| Formula | Space group | Functional | Absorption of a small sphere in water (400 to 700 nm) [μm²/μm³] | Absorption of a small sphere in water (700 to 1350 nm) [μm²/μm³] |
|---|---|---|---|---|
| BiAu₅Mg | P4/mmm, no. 123 | r²SCAN | 19 | 2.3 |
| Sn₄Hf₅ | P6₃/mcm, no. 193 | r²SCAN | 13 | 5.0 |
| BiInBa₂Sb | P2₁/m, no. 11 | r²SCAN+rVV10 | 13 | 5.8 |
| Zn₅Cu₂Ni₅ | C2/m, no. 12 | r²SCAN | 20 | 4.7 |
| SnTiSe₂ | R3̄m, no. 166 | r²SCAN | 23 | 7.2 |
| RhHf2N2 | I4/mmm | r²SCAN | 17 | 9.2 |
| URhS₃ | Pnma, no. 62 | r²SCAN | 14 | 5.9 |
| In₆ZrHf₅ | Immm, no. 71 | r²SCAN | 14 | 6.9 |
| WRuB | C2/m | r²SCAN | 8.2 | 4.4 |
| Y₆C₂AsS₃ | C2/m, no. 12 | r²SCAN | 11 | 8.6 |
| Y2ScGa6 | P6/mmm | r²SCAN | 13 | 6.5 |
| SnInSr₂ | P2₁/m, no. 11 | r²SCAN | 15 | 5.5 |
| Ni2HfAl | P63/mmc | r²SCAN | 14 | 7.6 |
| RhTa₂Ti | P4mm, no. 99 | r²SCAN | 14 | 3.6 |
| Co₂Y₃B₂N₃ | I4/mmm, no. 139 | r²SCAN | 17 | 7.1 |
| ScCoPt2 | P4/mmm | r²SCAN | 8.9 | 5.1 |
| Cu₂Pd₄Ca | I4/mmm, no. 139 | r²SCAN | 19 | 6.7 |
| Bi₂Ir | P2₁/c, no. 14 | r²SCAN+rVV10 | 8.0 | 3.1 |
| Tc₅CrTi₄ | P4/mmm, no. 123 | r²SCAN | 9.2 | 4.0 |
| Al₃Au₇ | P6₃mc, no. 186 | r²SCAN | 15 | 3.5 |
| Ga₃In₂Mg₈ | Cmmm, no. 65 | r²SCAN | 10 | 4.4 |
| Y8Se3S4 | C2/m | r²SCAN | 44 | 5.8 |
| SrMgAgSn2 | I-4m2 | r²SCAN | 14 | 8.9 |
| Ga₂ZnAg | Pmna, no. 53 | r²SCAN | 7.2 | 2.2 |
| Sc₃Th₅ | P4/mmm, no. 123 | r²SCAN | 9.3 | 2.6 |
| Hf₃ScSi₄ | Pm, no. 6 | r²SCAN | 14 | 5.2 |
| Ag₂PdMg₃ | P3̄m1, no. 164 | r²SCAN | 22 | 1.4 |
| Ni5ZnGa4 | P4/mmm | r²SCAN | 24 | 8.3 |
| Rh₅CaSb₂ | Immm, no. 71 | r²SCAN | 19 | 4.8 |
| BiPd₄ | Imma, no. 74 | r²SCAN | 15 | 4.0 |
| Ru₄FeTi₃ | P4/mmm, no. 123 | r²SCAN | 6.7 | 2.8 |
| AgPd₅La₂ | I4/mmm, no. 139 | r²SCAN | 12 | 3.2 |